Simulation summary

Y2CoPt3Si4 (No. 115) was studied in DFT (r2SCAN), where its conventional cell volume (10 atoms) equals 166.4 Å³.

KNaGdScS4 (No. 14) was studied in DFT (r2SCAN), where its conventional cell volume (32 atoms) equals 739.8 Å³ and its volume per atom equals 23.12 Å³.

Within DFT (r2SCAN), La2Ni2I (No. 187) is found to have a conventional cell volume (Z = 1) of 130.6 Å³.

Within r²SCAN+D4, C5H3N2Cl5 (No. 1) is found to have a conventional cell volume (Z = 1) of 236.0 Å³.

Within rVV10, SnW2Se6 (C2/m) is found to have a conventional cell volume (Z = 2) of 429.6 Å³.

KTl3Pu2Se6 (No. 12) was studied in r²SCAN+rVV10, where its conventional cell volume (24 atoms) equals 722.2 Å³.

CaZn (No. 221) was studied in PET-OMat-S (machine-learned potential), where its conventional cell volume equals 50.13 Å³ and its number of formula units Z equals 1.

Within DFT (r2SCAN), Sc5Hf2Ta3Os10 (No. 166) is found to have a conventional cell volume (hexagonal axes) of 979.2 Å³ and a number of formula units Z of 3.